formula	space group	theory	remark	result
BiSc3O6	R-3m	r²SCAN+rVV10	-	net moment 0.00 μB/formula unit
Ba2V2Se2OF2	I4/mmm	LDA+U	not the ground state	net moment 6.00 μB/formula unit
CaCu3Cr4O12	Im-3	r²SCAN+U	-	net moment per formula unit 0.00 μB
Ti6BiSb	F4132	DFT-PBE	-	total spin moment 0.00 μB/formula unit
Li4GaAl3O8	P1	DFT-r2SCAN	-	net magnetic moment per formula unit 0.00 μB
Cu2Zn3(AsO4)4	P1	DFT-r2SCAN	-	magnetic moment per formula unit 0.00 μB
Fe5B2P	I4/mcm	DFT-r2SCAN	-	net magnetic moment 11.11 μB/formula unit
Ca2NF	Pmmn	DFT-HSE06	-	net magnetic moment 0.00 μB/formula unit